Calculated properties

[DFT-r2SCAN] BaSr2Pt2 (P4/mbm): optical absorption per unit volume of a small spherical particle in water between 400 and 700 nm = 21 μm²/μm³, optical absorption per unit volume of a small spherical particle in water between 700 and 1350 nm = 6.1 μm²/μm³
[DFT-r2SCAN] FeCo5Al4 (P4/mmm): optical absorption per unit volume of a small spherical particle in water between 400 and 700 nm = 15 μm²/μm³, optical absorption per unit volume of a small spherical particle in water between 700 and 1350 nm = 6.0 μm²/μm³
[DFT-r2SCAN] Y2MgPd2 (P4/mbm): optical absorption per unit volume of a small spherical particle in water between 400 and 700 nm = 23 μm²/μm³, optical absorption per unit volume of a small spherical particle in water between 700 and 1350 nm = 5.4 μm²/μm³
[DFT-r2SCAN] La3Mg2Pd3 (P63/mcm): optical absorption per unit volume of a small spherical particle in water between 400 and 700 nm = 23 μm²/μm³, optical absorption per unit volume of a small spherical particle in water between 700 and 1350 nm = 5.9 μm²/μm³
[DFT-r2SCAN] tetragonal Y2MgNi2 (P4/mbm): optical absorption per unit volume of a small spherical particle in water between 400 and 700 nm = 18 μm²/μm³, optical absorption per unit volume of a small spherical particle in water between 700 and 1350 nm = 4.6 μm²/μm³
[DFT-r2SCAN] Ti4Zn2CN (P-3m1): optical absorption per unit volume of a small spherical particle in water between 400 and 700 nm = 16 μm²/μm³, optical absorption per unit volume of a small spherical particle in water between 700 and 1350 nm = 6.3 μm²/μm³
[DFT-r2SCAN] Sr2CaPd4Ga3 (P-4m2): optical absorption per unit volume of a small spherical particle in water between 400 and 700 nm = 29 μm²/μm³, optical absorption per unit volume of a small spherical particle in water between 700 and 1350 nm = 6.4 μm²/μm³
[DFT-r2SCAN] tetragonal Y4Ru3Zn (P4/mmm): optical absorption per unit volume of a small spherical particle in water between 400 and 700 nm = 19 μm²/μm³, optical absorption per unit volume of a small spherical particle in water between 700 and 1350 nm = 6.4 μm²/μm³
[DFT-r2SCAN] tetragonal BaAg6Sn2 (P4/mmm): optical absorption per unit volume of a small spherical particle in water between 400 and 700 nm = 20 μm²/μm³, optical absorption per unit volume of a small spherical particle in water between 700 and 1350 nm = 7.0 μm²/μm³
[DFT-r2SCAN] tetragonal CeNi2Si2 (I4/mmm): optical absorption per unit volume of a small spherical particle in water between 400 and 700 nm = 20 μm²/μm³, optical absorption per unit volume of a small spherical particle in water between 700 and 1350 nm = 5.2 μm²/μm³
[r²SCAN+U] tetragonal Sr3FeTiO7 (I4mm): optical absorption per unit volume of a small spherical particle in water between 400 and 700 nm = 6.4 μm²/μm³, optical absorption per unit volume of a small spherical particle in water between 700 and 1350 nm = 5.0 μm²/μm³
[DFT-r2SCAN] trigonal ScMg2Au3 (P-3m1): optical absorption per unit volume of a small spherical particle in water between 400 and 700 nm = 25 μm²/μm³, optical absorption per unit volume of a small spherical particle in water between 700 and 1350 nm = 2.5 μm²/μm³
[DFT-r2SCAN] LaNiGaN (P4/nmm): optical absorption per unit volume of a small spherical particle in water between 400 and 700 nm = 17 μm²/μm³, optical absorption per unit volume of a small spherical particle in water between 700 and 1350 nm = 12 μm²/μm³
[DFT-r2SCAN] orthorhombic TmRuSi (Pnma): optical absorption per unit volume of a small spherical particle in water between 400 and 700 nm = 14 μm²/μm³, optical absorption per unit volume of a small spherical particle in water between 700 and 1350 nm = 5.9 μm²/μm³
[DFT-r2SCAN] tetragonal La5PdAg4 (P4/mmm): optical absorption per unit volume of a small spherical particle in water between 400 and 700 nm = 25 μm²/μm³, optical absorption per unit volume of a small spherical particle in water between 700 and 1350 nm = 8.6 μm²/μm³
[DFT-r2SCAN] orthorhombic SrPt2Ge (Pnma): optical absorption per unit volume of a small spherical particle in water between 400 and 700 nm = 16 μm²/μm³, optical absorption per unit volume of a small spherical particle in water between 700 and 1350 nm = 7.1 μm²/μm³